Computed values

With PBE+U, we obtain for Au6 Ga2 Gd3 (space group #229) a conventional cell volume of 965.4 Å³, a number of formula units Z of 4 and a volume per atom of 21.94 Å³.

Calculations on Zr2SSe3 (space group Pmn21) with r2SCAN+D3(BJ) yield a conventional cell volume (12 atoms) of 302.9 Å³.

With r2SCAN meta-GGA, we obtain for PuAm6O12 (space group R-3) a conventional cell volume (hexagonal axes) of 855.6 Å³ and a number of formula units Z of 3.

With r2SCAN meta-GGA, we obtain for In3 Mg1 (space group #221) a conventional cell volume (4 atoms) of 97.28 Å³.

With r2SCAN meta-GGA, we obtain for Be1 P4 Zn1 (space group #76) a conventional cell volume of 431.8 Å³ and a number of atoms in the cell of 24.

Calculations on Ca1 Se3 Te1 Zn3 (space group #160) with DFT (PBEsol) yield a conventional cell volume (hexagonal axes, Z = 3) of 634.6 Å³.

With vdW-DF, we obtain for Cd1 Mg6 O8 Zn1 (space group #12) a conventional cell volume (32 atoms) of 340.2 Å³.

With HSE06 hybrid DFT, we obtain for ScBiGa4Al2N8 (space group Pm) a conventional cell volume of 198.3 Å³ and a number of formula units Z of 1.

Calculations on K2 Se3 Zr1 (space group #63) with r2SCAN+rVV10 yield a conventional cell volume (Z = 4) of 763.0 Å³ and a volume per atom of 31.79 Å³.

Calculations on Mg1 Pb2 Se3 (space group #71) with MACE-MPA-0 (machine-learned potential) yield a conventional cell volume of 325.9 Å³ and a number of atoms in the cell of 12.

With r2SCAN meta-GGA, we obtain for B1 Ca1 Ir2 P1 (space group #107) a conventional cell volume of 154.6 Å³ and a number of atoms in the cell of 10.

Calculations on Sr3VSb3 (space group I-4m2) with r2SCAN meta-GGA yield a conventional cell volume (14 atoms) of 494.6 Å³.

Calculations on As1 N3 Th3 (space group #148) with r2SCAN meta-GGA yield a conventional cell volume (hexagonal axes) of 914.3 Å³ and a number of atoms in the cell of 42.

With r2SCAN+rVV10, we obtain for W2Si3As3TeS3 (space group P-6) a conventional cell volume of 531.4 Å³ and a number of atoms in the cell of 24.

Calculations on Cs2ThCl5I (space group I4mm) with r2SCAN meta-GGA yield a conventional cell volume of 694.2 Å³ and a number of formula units Z of 2.

With PET-MAD-S 1.6 (machine-learned potential), we obtain for Ga2 S1 Y2 (space group #12) a conventional cell volume (10 atoms) of 211.6 Å³ and a volume per atom of 21.16 Å³.

With r2SCAN+rVV10, we obtain for Au1 Cs3 I5 Li1 (space group #1) a conventional cell volume of 827.8 Å³ and a number of atoms in the cell of 20.

Calculations on Cu1 Lu1 Os1 Zr1 (space group #129) with r2SCAN meta-GGA yield a conventional cell volume (Z = 2) of 145.2 Å³.

Calculations on SnGe3 (space group C2/m) with DFT-LDA yield a conventional cell volume of 406.3 Å³, a number of formula units Z of 4 and a volume per atom of 25.39 Å³.

With r2SCAN+U, we obtain for Ba2ZnWO6 (space group Fm-3m) a conventional cell volume of 537.2 Å³, a number of formula units Z of 4 and a volume per atom of 13.43 Å³.

Calculations on Mn1 Se2 Ti1 (space group #164) with r2SCAN meta-GGA yield a conventional cell volume of 77.76 Å³ and a number of atoms in the cell of 4.

Calculations on 1T-LiTiS2 (space group P-3m1) with DFT-LDA yield a conventional cell volume of 59.28 Å³ and a number of formula units Z of 1.

Calculations on Co1 Mn1 Sn1 Ti1 (space group #216) with r2SCAN+rVV10 yield a conventional cell volume (16 atoms) of 216.6 Å³.

Calculations on Gd1 Rh1 (space group #221) with r2SCAN meta-GGA yield a conventional cell volume (2 atoms) of 40.98 Å³ and a volume per atom of 20.49 Å³.